crystal & space group & theory & result \\
\hline
armstrongite (CaZrSi6O15·2H2O) & - & r2SCAN & me*[010] 1.7 m0; effective mass mn* for electrons 2° away from the c axis 4.0 m0; effective mass of conduction electrons along a direction inclined 2° to the reciprocal lattice vector a* 7.2 m0 \\
monoclinic KMn2InCl8 & C2/m, #12 & r2SCAN+U+rVV10 & me*[010] 0.69 m0; effective electron mass along a* 0.72 m0; electron effective mass me* along the c direction 0.87 m0 \\
orthorhombic CaMg14TiO16 & Pmmm, #47 & r2SCAN+U & me*[010] 0.36 m0; electron m* (∥ a) 0.37 m0; electron effective mass me* along the c direction 0.38 m0 \\
trigonal CsRbWF6 & P-31c, #163 & r2SCAN+U & electron effective mass me* along the c direction 35 m0 \\